First-principles data

Crystal; Space group; Method; Result
Cs1 F1 O3 Se1; P21/c, No. 14; r²SCAN; "electric field gradient (EFG) V_zz at cesium nuclei 2.21 ×10²¹ V/m²; EFG asymmetry parameter η at the Cs site 0.51; Cs NQCC (absolute value) 0.184 MHz; highest NQR transition frequency for Cs 0.038 MHz; electric field gradient (EFG) V_zz at selenium nuclei 20.4 ×10²¹ V/m²; EFG asymmetry parameter η at the Se site 0.01"
Rb2CmCl5; Pnma, No. 62; r2SCAN+rVV10; "electric field gradient (EFG) V_zz at rubidium nuclei -2.05 ×10²¹ V/m²; EFG asymmetry parameter η at the Rb site 0.91; Rb NQCC (absolute value) 6.63 MHz; highest NQR transition frequency for Rb 3.74 MHz"